Simulation summary

According to r2SCAN+rVV10 with HSE06 band edges, an oxygen-site vacancy (V$_{O}$) in C$_8$H$_7$KO$_2$S (P2$_1$/c, No. 14) (position 4e, fractional coordinates 0.1, 0.06, 0.66, with the crystal's decomposition phases as atomic reservoirs) has a formation energy with Fermi level in mid gap of 2.26 eV.
At the HSE06 hybrid DFT level, a (11$\bar{2}$0) slab of Mo$_3$Ru$_2$Ni (P$\bar{6}$m2, No. 187) (8.2 Å thick film) shows a density of states within about 0.2 eV of the Fermi level of 0.705 states/eV per atom.
At the HSE06 hybrid DFT level, DyTiO3Cl (C2/m) shows an energy of formation of -3.27 eV/atom.
At the r2SCAN meta-GGA level, Pb$_3$GeBr$_8$ (R$\bar{3}$m, No. 166) shows a r2SCAN gap without the coupling of 2.19 eV.
At the r2SCAN+rVV10 level, KTlSiSeS$_2$ (C2/m, No. 12) shows a nearest neighbours (Si–S) of 2.09 Å, a nearest neighbours (Si–Se) of 2.23 Å, a nearest neighbours (Tl–S) of 2.99 Å and a nearest neighbours (K–S) of 3.23 Å.
According to r2SCAN+rVV10, As$_3$Se$_4$ (C2/m, No. 12) has a mean Bader basin volume (As) of 18.8 Å³ and a mean Bader basin volume (Se) of 26.4 Å³.
According to BEEF-vdW, ordered YSi$_{0.75}$Ge$_{1.25}$ (C2, No. 5) has a volume of 21.1 Å³/atom.
According to HSE06 hybrid DFT, CuGa2Te4 (P-42m) has a density of states within about 0.2 eV of the Fermi level of 0.378 states/eV per atom.
According to r2SCAN meta-GGA, NbON (C2/m) has a mean electron mass of 1.10 m_e.
At the r2SCAN meta-GGA level, Hf$_4$Pt$_2$In$_5$ (P2/m, No. 10) (-1.5% biaxial strain parallel to (001)) shows a longest distance from In to its first shell of neighbours of 3.432 Å and a strain normal to the (001) plane of 1.358 %.
At the PBE0 level, CuTi$_8$Sn$_7$F$_{48}$ (I4/mmm, No. 139) shows a computed band gap of 3.11 eV.
At the Boltzmann equation in PET-MAD, on a structure that the potential relaxed and DFT didn't, with Bi's mass set to 75 level, BiCuO$_2$ (P2$_1$/m, No. 11) (temperature: 300, mass of: Bi, mass: 75.0) shows a share of the lattice thermal conductivity that is tunnelling between modes at 300 K by the Boltzmann equation in a learned potential, with one element's mass changed of 5.32 %, a share of the heat-carrying phonons' scattering that is by four-phonon collisions at 300 K by the Boltzmann equation in a learned potential, with one element's mass changed of 8.4 %, a free path beyond which half of the heat is carried at 300 K by the Boltzmann equation in a learned potential, with one element's mass changed of 30.8 nm, a lattice thermal conductivity along a at 300 K by the Boltzmann equation in a learned potential, with one element's mass changed of 5.69 W/(m K), a lattice thermal conductivity along b at 300 K by the Boltzmann equation in a learned potential, with one element's mass changed of 6.29 W/(m K) and a lattice thermal conductivity along c at 300 K by the Boltzmann equation in a learned potential, with one element's mass changed of 3.92 W/(m K).
According to r2SCAN with HSE06 band edges, antisite scandium on the titanium sublattice (Sc$_{Ti}$) in CaSc$_2$TiO$_6$ (R3, No. 146) (remark: further charges may be stable) has a unpaired electrons (charge 0) of 1 and a unpaired electrons (charge -1) of 0.00.
According to r2SCAN meta-GGA, MnFeGe (P$\bar{3}$m1, No. 164) (calculated at 600 K) has a median free path (heat carriers) of 2.8 nm, a median speed (heat carriers) of 2.6 km/s and a median lifetime (heat carriers) of 1.0 ps.
At the r2SCAN meta-GGA level, LaPt$_3$AuB (P6/mmm, No. 191) shows a states at the Fermi level per eV per atom of its element (La 5d) of 0.48, a states at the Fermi level per eV per atom of its element (La 4f) of 0.087, a states at the Fermi level per eV per atom of its element (Pt 5d) of 0.22, a states at the Fermi level per eV per atom of its element (Au 5d) of 0.085 and a states at the Fermi level per eV per atom of its element (B 2p) of 0.30.
According to r2SCAN meta-GGA, Pt6Zn3Al2Ga (Cmmm) has a density of 14.41 g/cm³, a mean distance to the nearest neighbour of 2.651 Å, a lattice constant a of 4.013 Å, a lattice constant b of 12.02 Å, a lattice constant c of 7.125 Å and a mean distance from the Pt site to its 8 nearest neighbours of 2.682 Å.